Computed values

crystal & symmetry & case & functional & result \\
\hline
monoclinic Gd$_{5}$Ru$_{2}$O$_{12}$ & C2/m & at a temperature of 300 K & r2SCAN meta-GGA & lattice thermal conductivity 9.5 W/(m K); isotopically pure lattice thermal conductivity 9.7 W/(m K); lattice thermal conductivity in 100 nm grains 5.5 W/(m K); lattice thermal diffusivity 3.9 mm²/s; isochoric heat capacity 2.42 MJ/(m³ K); heat capacity weighted anharmonic linewidth percent of frequency 1.3 \\
hexagonal ordered W$_{0.75}$Mo$_{0.25}$Te$_{0.5}$Se$_{1.5}$ & P$\bar{6}$m2 & at a temperature of 600 K & r2SCAN+rVV10 & lattice thermal conductivity (a) 21 W/(m K); lattice thermal conductivity (b) 21 W/(m K); lattice thermal conductivity (c) 0.44 W/(m K) \\
monoclinic ordered AgAlSe$_{0.5}$S$_{1.5}$ & C2 & at a temperature of 300 K & r2SCAN meta-GGA & lattice thermal conductivity 0.87 W/(m K); isotopically pure lattice thermal conductivity 0.87 W/(m K); lattice thermal conductivity in 100 nm grains 0.73 W/(m K); lattice thermal diffusivity 0.52 mm²/s; isochoric heat capacity 1.68 MJ/(m³ K); heat capacity weighted anharmonic linewidth percent of frequency 4.4 \\
Mn3(AsO4)2 & P21/c & at 300 K & r2SCAN+U & lattice thermal conductivity (a) 1.4 W/(m K); lattice thermal conductivity (b) 1.5 W/(m K); lattice thermal conductivity (c) 1.1 W/(m K) \\
tetragonal BaMnPF & P4/nmm & at a temperature of 300 K & r2SCAN meta-GGA & lattice thermal conductivity 7.3 W/(m K); isotopically pure lattice thermal conductivity 7.3 W/(m K); lattice thermal conductivity in 100 nm grains 4.3 W/(m K); lattice thermal diffusivity 3.9 mm²/s; isochoric heat capacity 1.86 MJ/(m³ K); heat capacity weighted anharmonic linewidth percent of frequency 1.1 \\
MgRuO4 & Pnc2 & at 300 K & r2SCAN meta-GGA & lattice thermal conductivity 9.4 W/(m K); isotopically pure lattice thermal conductivity 9.5 W/(m K); lattice thermal conductivity in 100 nm grains 6.5 W/(m K); lattice thermal diffusivity 3.2 mm²/s; isochoric heat capacity 2.94 MJ/(m³ K); heat capacity weighted anharmonic linewidth percent of frequency 1.7 \\
rhombohedral ZnMn$_{2}$SnO$_{6}$ & R3 & at a temperature of 300 K & r2SCAN+U & lattice thermal conductivity (a) 6.4 W/(m K); lattice thermal conductivity (b) 6.4 W/(m K); lattice thermal conductivity (c) 4.7 W/(m K) \\
triple perovskite Ba$_{3}$CoTa$_{2}$O$_{9}$ & - & at a temperature of 300 K & r2SCAN+U & lattice thermal conductivity (a) 5.8 W/(m K); lattice thermal conductivity (b) 5.8 W/(m K); lattice thermal conductivity (c) 4.9 W/(m K) \\
trigonal Ba$_{5}$Pt$_{2}$O$_{9}$ & P321 & at a temperature of 600 K & r2SCAN meta-GGA & lattice thermal conductivity 1.1 W/(m K); isotopically pure lattice thermal conductivity 1.1 W/(m K); lattice thermal conductivity in 100 nm grains 1.0 W/(m K); lattice thermal diffusivity 0.47 mm²/s; isochoric heat capacity 2.37 MJ/(m³ K); heat capacity weighted anharmonic linewidth percent of frequency 4.5 \\
LaYV2O8 & I-4m2 & at 600 K & r2SCAN meta-GGA & lattice thermal conductivity (a) 2.6 W/(m K); lattice thermal conductivity (b) 2.6 W/(m K); lattice thermal conductivity (c) 3.4 W/(m K) \\
hexagonal ordered W$_{0.5}$Mo$_{0.5}$Te$_{2}$ & P$\bar{6}$m2 & at a temperature of 600 K & r2SCAN+rVV10 & lattice thermal conductivity (a) 12 W/(m K); lattice thermal conductivity (b) 12 W/(m K); lattice thermal conductivity (c) 0.83 W/(m K) \\
cubic Ag$_{3}$TaTe$_{4}$ & P$\bar{4}$3m & at a temperature of 600 K & r2SCAN+rVV10 & lattice thermal conductivity 0.96 W/(m K); isotopically pure lattice thermal conductivity 0.96 W/(m K); lattice thermal conductivity in 100 nm grains 0.62 W/(m K); lattice thermal diffusivity 0.75 mm²/s; isochoric heat capacity 1.28 MJ/(m³ K); heat capacity weighted anharmonic linewidth percent of frequency 5.9 \\